{"formula": "TlMnScS3 (thallium manganese scandium sulfide)", "sg": "Cmcm", "xc": "r²SCAN", "magnetic moment per atom [μ_B/atom]": 0.00}
{"formula": "AlBr2Cl", "sg": "Amm2", "xc": "HSE06", "computed VBM–CBM gap [eV]": 4.33}
{"formula": "Ce2FeO4 (cerium iron oxide)", "sg": "I4/mmm", "xc": "PBEsol+SOC", "near-Fermi-level density of states (DOS, window half-width ≈ 0.2 eV) [states/eV per atom]": 1.500, "largest local magnetic moment (spin contribution) [Bohr magnetons]": 2.254, "max. abs. orbital moment on a single atom [Bohr magnetons]": 0.296}
{"formula": "hexagonal MoC(10-11)/cubic TiN(100)", "xc": "r2SCAN+rVV10", "work of separation (WoS) [J/m^2]": 2.44, "shortest distance across the interface [Å]": 2.17, "CPD [eV]": 1.15}